{"formula": "MoCl3", "sg": "P-31c", "xc": "r2SCAN+U+rVV10", "electron density of states mass [m_e]": 21, "effective density of conduction states at 300 K [per cm³]": 2.4e+21, "distance to the next conduction band of its spin [eV]": 0.00, "hole mass [m_e]": 5.7, "hole density of states mass [m_e]": 12, "effective density of valence states at 300 K [per cm³]": 1.1e+21}
{"formula": "ordered Hf₀.₅Zr₀.₅O₂", "sg": "Pc, monoclinic", "case": "defect pair of a scandium dopant on a hafnium site and a magnesium dopant on a hafnium site, an ordered alloy", "xc": "r2SCAN meta-GGA", "metastable transition level above valence band (-1/-2) [eV]": 0.94, "metastable transition level above valence band (-2/-3) [eV]": 0.69}
{"formula": "niobium tungsten sulfide NbWS₄", "sg": "R3m, rhombohedral", "xc": "rev-vdW-DF2", "energy of formation [eV/atom]": -1.08}
{"formula": "KAu₃Sn₃ intermetallic", "sg": "Pmmn, orthorhombic", "xc": "r2SCAN meta-GGA", "remark": "metallic, and in good metals electrons carry most of the heat", "bulk over shear modulus": 2.89, "longitudinal sound speed [km/s]": 3.03, "transverse sound speed [km/s]": 1.47, "mean sound speed [km/s]": 1.65, "Debye temperature [K]": 170, "minimum lattice thermal conductivity [W/(m K)]": 0.40}
{"formula": "Ti₃Co₄Cu intermetallic", "sg": "R3̄m, rhombohedral", "xc": "r2SCAN meta-GGA", "shear modulus [GPa]": 80, "Young's modulus [GPa]": 207}
{"formula": "tolbachite (copper(II) chloride)", "xc": "r2SCAN+D4", "remark": "in its own antiferromagnetic order", "net moment [μB/atom]": 0.00}
{"formula": "CdAl4As4Se", "sg": "R3m", "case": "Mg on Al's site, site 3a at 0 0 0.59", "xc": "HSE06 hybrid DFT", "remark": "further charges may be stable", "transition level above valence band (0/-1) [eV]": 0.09, "transition level below conduction band (0/-1) [eV]": 2.15}
{"formula": "A15 iron", "sg": "Pm3̄n, cubic", "case": "-1.2% biaxial strain in the (001) plane", "xc": "r2SCAN meta-GGA", "remark": "without LO-TO splitting", "top optical phonon [cm-1]": 402}
{"formula": "MgZn4SSe4", "sg": "I-4m2", "case": "-1% uniaxial strain along [001]", "xc": "SevenNet-l3i5 (machine-learned potential)", "lowest optical phonon at the zone centre (negative if imaginary) [cm⁻¹]": 44.25}
{"formula": "Cu₂SiTe₂Se", "sg": "Cmc2₁, orthorhombic", "xc": "r2SCAN + SOC", "remark": "The undoped crystal's own electrons and holes change the coefficient by 10 μV/K or more up to 10¹⁹ per cm³ at 600 K and up to 10²⁰ at 900 K, and the second set's often at heavier doping and lower temperature too. Those values, of which some even have their sign reversed, hang on the gap, and on giving electrons and holes the same relaxation time. r2SCAN usually makes a gap too narrow. HSE06 gives these bands a gap of 0.94 eV", "undoped conductivity over relaxation time (300 K) [×10¹⁸ per Ω m s]": 0.00031, "undoped conductivity over relaxation time (600 K) [×10¹⁸ per Ω m s]": 0.094, "undoped conductivity over relaxation time (900 K) [×10¹⁸ per Ω m s]": 0.77}
{"formula": "yttrium molybdenum nitride YMoN₃", "sg": "Pmc2₁, orthorhombic", "xc": "r2SCAN meta-GGA", "mean on site force constant (Y) [N/m]": 178, "mean on site force constant (Mo) [N/m]": 610, "mean on site force constant (N) [N/m]": 250}
{"formula": "cesium sodium neptunium chloride CsNaNpCl₆", "sg": "P3̄1c, trigonal", "xc": "r2SCAN+rVV10", "energy above hull [meV/atom]": 41, "cohesive energy [eV/atom]": 3.89, "density [g/cm³]": 3.13, "formation energy with spin-orbit coupling [eV/atom]": -2.251}